r²SCAN predicts that TaRhP in Pnma has a unit cell volume of 168.8 Å³ and a number of formula units Z of 4.
r²SCAN gives Co4Ti3Fe in Im-3m a unit cell volume of 205.4 Å³ and a number of atoms in the cell of 16.
PBEsol predicts that delafossite CuInO2 in R-3m has a unit cell volume (hexagonal axes, Z = 3) of 164.2 Å³ and a volume per atom of 13.69 Å³.
PBEsol predicts that Sr2As3P3 in Cm has a unit cell volume of 365.0 Å³, a number of formula units Z of 2 and a volume per atom of 22.81 Å³.